Calculated properties

triclinic V2Te2O7F2 (No. 2)
functional: r2SCAN+U+rVV10
Curie Weiss temperature: 6.3 K

monoclinic SnMoF6 (No. 12)
functional: r2SCAN+U
Curie Weiss temperature: 0.072 K

Ba2VO4 (Pnma)
functional: r2SCAN+U
Curie Weiss temperature: 1.6 K

rhombohedral Zn2MnF6 (No. 146)
functional: r2SCAN+U
Curie Weiss temperature: -1.5 K

stannite-type Cu2CoSnSe4
functional: r²SCAN
Curie Weiss temperature: -138 K

orthorhombic NbCoAu (No. 63)
functional: r²SCAN
remark: With all its spins parallel, the crystal lies 24 meV per spin above this order in r2SCAN, which is far more than in the model. So its spins don't follow the model, and none of these values can be relied on
Curie Weiss temperature: 265 K